Crystal & Space group & Theory & C$_{V}$(298 K) from r2SCAN harmonic phonons [J/(mol K)] \\
\hline
V$_{8}$O & P4$_{2}$/mnm & r2SCAN, harmonic, at constant volume & 194.4 \\